{"formula": "MnBPO4(OH)2", "sg": "P3_221", "xc": "r2SCAN+U", "energy above hull (E_hull) [meV atom⁻¹]": 0.0, "ρ [g/cc]": 3.03}